Simulation summary

Zr8Pt4Zn3Hg (Immm, No. 71)
functional: MACE-MPA-0 (machine-learned potential)
remark: without LO-TO splitting
ω_max(Γ): 193 cm⁻¹